First-principles data

Mg4SnGe (No. 166)
functional: r2SCAN shifted to the HSE06 gap
refractive index at 589 nm (across c): 5.27
refractive index at 589 nm (along c): 4.95

CdAl4P4Se (R3m)
functional: r2SCAN shifted to the HSE06 gap
refractive index at 589 nm (across c): 2.81
refractive index at 589 nm (along c): 2.90

SrBiCuTe3 (P21/m)
functional: r2SCAN shifted to the HSE06 gap+SOC
refractive index at 589 nm (along b): 4.16
refractive index at 589 nm (at 5° from a): 4.24
refractive index at 589 nm (nearly perpendicular to the ab plane): 4.63

BaSrSn2Se4 (No. 10)
functional: r2SCAN+rVV10 shifted to the HSE06 gap
refractive index at 589 nm (perpendicular to the ab plane): 3.29
refractive index at 589 nm (along b): 3.42
refractive index at 589 nm (along a): 3.44